First-principles data

With r2SCAN+rVV10, we obtain for In(101) on LaInO3(100) (orthorhombic perovskite structure) (remark: this method failed a lab check: a work of adhesion's change between two substrates) a work of separation of 1.00 J m⁻², a work of adhesion (limited to the metal's work of cohesion) of 0.998 J m⁻² and an equilibrium wetting angle θeq of 21.3 degrees. With r²SCAN, we obtain for Na4MgGe2Se6 [C2] a specific heat at constant volume at 298 K of 0.420 kJ/(kg K).